Computed values

| Formula | Space group | Case | Method | Remark | Result | measured |
|---|---|---|---|---|---|---|
| Cd4PbTe2Se3 | Cm | - | GGA-PBEsol | - | S-wave velocity of the polycrystalline material 1.160 km s⁻¹; ΘD (elastic) 123.3 K | - |
| C17H13F3O2S | P-1 | - | r²SCAN+rVV10 shifted to the HSE06 gap | - | direct-transition absorption onset at α = 1 × 10⁴ cm⁻¹ 3.58 eV; calculated E_onset − Eg 0.08 eV; direct-transition absorption onset at α = 10 × 10⁴ cm⁻¹ 3.64 eV; α at 589 nm (direct transitions only) 0.00 per μm; ideal solar conversion efficiency of a 0.5 micron thick PV cell without phonon-assisted absorption 1.0 % | - |
| ScLaGe2O7 | C2 | - | r²SCAN | - | elastic stiffness constant C44 56.2 GPa; elastic stiffness constant C55 72.3 GPa; elastic stiffness constant C66 46.4 GPa; elastic stiffness constant C15 -1.6 GPa; elastic stiffness constant C25 39.5 GPa; elastic stiffness constant C35 18.9 GPa | - |
| amorphous Hf77Ta17Al6 oxide | - | - | r²SCAN+rVV10 | a learned potential made the glass | material density 8.98 g/cm^3 | - |
| ordered Cd0.4Hg0.4Zn0.2Se | R3m | - | GGA-PBEsol | doubtful | κL along the c axis at room temperature 0.748 W/(m K) | - |
| zinc-blende AlP | F-43m | - | HSEsol | - | T_Debye 560 K | Debye temperature 687 K (300 K) |
| PdCu5Cl12 | P-1 | - | r²SCAN+rVV10 | - | electron effective mass me* at 3° to [110] 6.5 m_e | - |
| Zn2MgCl6 | C2/m | -0.75% biaxial strain in the (001) plane | r²SCAN+rVV10 | - | lattice parameter a 15.38 Å; unit cell dimension b 3.538 Å; cell parameter along the c axis 7.184 Å; D_calc 3.208 g/cm^3; mean NN distance 2.459 Å; shortest Zn–neighbor distance in the first coordination shell 2.454 Å | - |
| CdSiN2 | Pna21 | - | r²SCAN | - | r.m.s. amplitude of vibration of nitrogen parallel to the a axis at 298 K 0.068 Å; square root of the b-axis mean-square displacement of N at 298 K 0.064 Å; square root of the c-axis mean-square displacement (MSD) of N at 298 K 0.065 Å | - |
| Ga2Ca2Si | C2/m | - | r²SCAN | - | average QTAIM charge of Ca 1.36 e; average QTAIM charge of Ga -0.84 e; average QTAIM charge of Si -1.05 e | - |
| Rh6ZrSc | P4/mmm | - | r²SCAN | - | average DOS within approximately ±0.2 eV of the Fermi level 0.844 states/eV per atom | - |
| H3O13Zr2P3 | C2 | - | r²SCAN | - | number of electrons in occupied 2p states per O atom 5.0; barycentre of the filled part of the O 2p band referenced to the valence band edge Ev -2.88 eV | - |
| a-IGTO (Sn:Ga:In = 43:39:18) | - | - | r²SCAN | a learned potential made the glass | zero-frequency dielectric constant 14.445 | - |
| Mn3TeO8 | Cmc2_1 | - | r²SCAN+U | - | linear pressure coefficient of Eg -1.2 meV/GPa; calculated hydrostatic deformation potential of the gap (dE_g/dlnV) 0.14 eV; calculated derivative of the smallest direct gap with respect to ln V 0.14 eV; log-log slope of magnetic moment versus volume 0.28; B 121 GPa | - |
| Mn6Sr12O23 | P-1 | - | r²SCAN+U | - | Js 0.13 T | - |
| AlF2Br | C2/m | - | HSE06+D3 | - | average distance from the F site to its first coordination shell 1.748 Å | - |
| V(110)/Y-terminated YB2(11−21) interface | - | - | r²SCAN+rVV10 | - | interfacial distance 1.88 Å | - |
| 4H-silicon carbide | P6_3mc | Al_{Si}-C_{i} associate | r²SCAN | - | (3+/+) CTL above the VBM -0.29 eV; (+/0) CTL above the VBM 1.17 eV; (0/-) CTL above the VBM 1.66 eV; (-/2-) CTL above the VBM 2.66 eV | - |
| Sr0.5Pb0.5ZrO3/PbZr0.25Sn0.75O3 heterojunction, coherently strained to (001)-oriented BaSnO3 | - | - | a dielectric-dependent hybrid + SOC | this method failed a lab check: barrier for electrons | conduction band offset Ec(PbZr0.25Sn0.75O3) − Ec(Sr0.5Pb0.5ZrO3) -1.216 eV | - |
| MoCl3 (molybdenum trichloride) | P-31c | at 600 K | r²SCAN+U+rVV10 | - | percentage ratio of third-order to harmonic forces under classical thermal sampling 25; four-phonon share of heat-carrying phonon scattering in per cent 19 | - |
| Zr2HfMgN | P4/mmm | - | r²SCAN | - | lightness in the CIE L*a*b* color space 75; a* coordinate in CIELAB color space 0.00; color parameter b* -2; C* (CIELAB color) 2 | - |
| Sc4GeTe3 | Cmmm | - | PBEsol + SOC | - | ρa(300 K) 35 μΩ-cm; ρ (I ∥ b) at room temperature 33 μΩ-cm; electrical resistivity along the c axis at room temperature 28 μΩ-cm | - |
| MgLaCuP2 | P3m1 | -2.4% biaxial strain in the (11-20) plane, other dimensions held | HSE | - | calculated lowest direct bandgap 1.799 eV; ΔE vs. the undeformed cell 15.14 meV per atom; mean in-plane stress σ∥ (positive = tensile) -5.152 GPa | - |
| BiRbCl4 | C2/c | - | r²SCAN+rVV10 | - | closest Bi–Cl contact distance 2.62 Å; closest Rb–Cl contact distance 3.23 Å | - |
| ZnRu2Si2 | P4/mbm | - | r²SCAN | - | average QTAIM charge of Ru -0.86 e; average QTAIM charge of Zn 0.44 e; average QTAIM charge of Si 0.64 e | - |
| Co3MnSe4 | P-43m | - | r²SCAN+U and PBEsol+U | signs depend on the cell's orientation | e14 coefficient -0.22 C m⁻² | - |
| zircon-type hafnium silicate | I4_1/amd | indium hopping between interstitial positions, charge state +3 | HSE | - | barrier to migration in the [0 0 1] direction 0.47 eV | - |
| CaGaSn2 | I4/mmm | 119Sn Mössbauer spectrum | r²SCAN | - | δ(Sn) relative to CaSnO3 or SnO2 2.35 mm/s; tin quadrupole splitting Δ 0.81 mm/s; tin electric field gradient (Vzz) -9.73 ×10²¹ V/m²; Sn-site field-gradient asymmetry parameter 0.00 | - |
| SnBeSb2 | I-42d | electrons | HSE06 + SOC | - | 300 K Seebeck coefficient when doped to 1e+18 carriers per cubic centimeter -404 uV/K; 300 K Seebeck coefficient when doped to 1e+19 carriers per cubic centimeter -214 uV/K; 300 K Seebeck coefficient when doped to 1e+20 carriers per cubic centimeter -76 uV/K; 300 K Seebeck coefficient when doped to 1e+21 carriers per cubic centimeter -34 uV/K | - |
| HfW2O8 (hafnium tungstate) | P-3m1 | - | r²SCAN+rVV10 | - | average electron effective mass 0.95 m_e | - |
| KRhP2O7 | P21/c | - | r²SCAN+rVV10 | - | shear modulus 47 GPa; elastic modulus 115 GPa | - |
| In2S3 | Cmc21 | - | r²SCAN+rVV10 | - | exfoliation energy (E_exf) 18.2 meV/Å²; exfoliation energy 46 meV per atom; IE (monolayer) 7.11 eV; single-layer electron affinity 4.76 eV | - |